Calculated properties

Ti₂Mo₂CN (space group No. 44); SG4; cell volume (Z = 2): 146.8 Å³